According to r2SCAN, Li5 Sc1 Sn6 [P2/m] has a DOS at the Fermi level of 0.28 per eV per atom. According to r2SCAN, Ba1 Ca2 O8 V2 [R-3] has a static dielectric constant ε0 of 13.0. According to r2SCAN, Zn4MnSe4S [Imm2] has a stiffness coefficient c44 of 36.8 GPa, a stiffness coefficient c55 of 37.2 GPa and a stiffness coefficient c66 of 16.5 GPa. At the LDA level, Al1 Ga1 In2 P2 Sb2 [Pm] (remark: doubtful: it includes the strain energy of another functional's geometry) shows a mixing energy relative to InGaPSb and InAlPSb in the Pm structure of 0.756 meV/atom. According to r2SCAN, Mn1 Pd4 Pt4 [I4/mmm] has an electric field gradient (EFG) Vzz at manganese nuclei of -0.79 ×10²¹ V/m², a Mn quadrupolar asymmetry parameter ηQ of 0.00, a magnitude of CQ(Mn) of 6.33 MHz, a highest zero-field quadrupole resonance frequency of the Mn nuclei of 1.90 MHz, an electric field gradient (EFG) Vzz at palladium nuclei of 1.59 ×10²¹ V/m² and a Pd quadrupolar asymmetry parameter ηQ of 0.68. According to PBEsol, vanadium(III) oxychloride (VOCl) [C2/m] has a net magnetic moment μ of 0.67 Bohr magnetons per atom. At the B1WC level, Sr2AuAs [Fm-3m] shows a calculated minimum direct energy gap of 1.225 eV. At the r2SCAN level, Al1 As1 Ga3 Sb3 [Pmm2] shows an electron band mass of 0.13 m₀. According to r2SCAN, Ba2 P1 Pt6 Si1 [R-3m] has a mean Bader basin volume V_Bader of Ba of 24.1 Å3, a mean Bader basin volume V_Bader of Pt of 22.1 Å3, a mean Bader basin volume V_Bader of Si of 10.7 Å3 and a mean Bader basin volume V_Bader of P of 13.3 Å3. According to r2SCAN, TmMoO4Cl [C2/m] has a stiffness coefficient c46 of 7.6 GPa. According to r2SCAN, Pd1 Ti1 [P4/mmm] has a mean Bader basin volume V_Bader of Ti of 10.8 Å3 and a mean Bader basin volume V_Bader of Pd of 20.1 Å3. According to r2SCAN, As2 Si2 Y5 [Cmce] has a plasma energy ħω_p of 2.10 eV, an rms Fermi velocity ⟨v_F²⟩^(1/2) of 2.37 ×10⁵ m/s, a ρλ of 28.7 ×10⁻¹⁶ Ω m², a min. plasma freq. of 1.65 eV, a max. plasma freq. of 2.33 eV and a figure of merit ρλ along the optimal transport axis of 24.1 ×10⁻¹⁶ Ω m². According to r2SCAN+rVV10, Cmcm NbB(001) on R3c ZnSnO3(11-20) (remark: this method failed a lab check: work of separation) has a work of separation (WoS) of 3.02 J/m^2. According to HSE06, Al1 N3 W1 [P21/m] (remark: doubtful) has a hole effective mass mh* harmonically averaged over directions of 1.074 m₀. At the HSE06 + spin-orbit coupling level, electrons in Ca3WO6 [P21/c] shows a thermopower at 900 K for a doping level of 1e+18 cm⁻³ of -750 μV/K, a thermopower at 900 K for a doping level of 1e+19 cm⁻³ of -552 μV/K, a thermopower at 900 K for a doping level of 1e+20 cm⁻³ of -356 μV/K and a thermopower at 900 K for a doping level of 1e+21 cm⁻³ of -176 μV/K. According to PBEsol + spin-orbit coupling, B2 Ir2 Zn1 [I4/mmm] has a plasma frequency of 2.5 eV, an rms Fermi velocity of 0.49 ×10⁶ m/s, an ω_log of 17 meV, a λ-weighted rms phonon frequency √⟨ω²⟩ of 37 meV, a λ⟨ω²⟩ of 130 meV² and a phonon energy ħω where cumulative λ(ω) reaches λ/2 of 15 meV.